## lithium phosphide LiP5 [Pna21, no. 33]
r2SCAN + SOC results
intrinsic carrier concentration ni at T = 900 K: 2e+16 cm^-3

## Na6ZnBr6Cl2 [Fm-3m, no. 225]
r2SCAN+rVV10 results
energy separation between the two highest valence bands: 0.00 eV

## BaGa2Si2O8 [C2/c, no. 15]
r2SCAN+rVV10 results
εs: 7.9
experimental value: BaGa2Si2O8 (phase not stated): static permittivity = 7.6 (ceramic, microwave frequency)

## NbW2 [I4/mmm], (103) surface
r2SCAN results
work function Φ: 4.66 eV

## O1-NiO2 [P-3m1, no. 164], +1.6% uniaxial deformation along [1-100]
LDA results
remark: doubtful: it relaxed to a cell whose proportions differ from the given one's by over 8%
calculated direct gap Eg,dir: 0.922 eV

## Na3Co3MnO8 [R-3m]
r2SCAN+U shifted to the HSE06 gap results
n(0): 2.16
optical permittivity ε_opt: 4.68
real refractive index (589 nm): 2.26
static electronic birefringence: 0.277
birefringence value (Δn) at λ = 589 nm: 0.320
Vd: 17

## intermetallic PdZn5 [Cmmm, no. 65]
r2SCAN results
nearest-neighbour bond length d(Pd–Zn): 2.68 Å
minimum Zn–Zn interatomic distance: 2.68 Å

## SrHfO3/PbTi0.5Ge0.5O3 interface, pseudomorphic on KNbO3(001)
a dielectric-dependent hybrid + SOC results
remark: this method failed a lab check: barrier for electrons
electron barrier from SrHfO3 into PbTi0.5Ge0.5O3: -1.79 eV

## I4/mcm Pt3Ge(101) on R-3m YOF(0001)
r2SCAN+rVV10 with HSE06 band edges results
remark: this method failed a lab check: a barrier's change between two metals on one substrate
n-type SBH: 3.55 eV
p-type SBH: 3.11 eV

## In2O3 [Cmc21], -3% biaxial strain in the (001) plane
HSE06 results
calculated energy band gap: 2.80 eV
experimental value: unstrained In2O3 (cubic, Ia-3): band gap = 2.8 eV (direct)

## dysprosium copper manganese oxide DyCu3Mn4O12 [Im-3, no. 204]
r2SCAN+U results
DOS at EF: 0.14 per eV per atom

## P-31c Ti6O(0001) on Fm-3m Ni(111)
r2SCAN+rVV10 results
interfacial work of separation: 5.50 J/m²
shortest nearest-neighbour distance across the interface: 2.30 Å